Simulation summary

PBE gives ZrReMn (space group Imma) a net magnetic moment of 1.42 μB per formula unit. PBE predicts that Co3Pt2Ni3 (space group P4mm) (remark: another spin order may be lower) has a total magnetic moment per formula unit of 7.98 μB.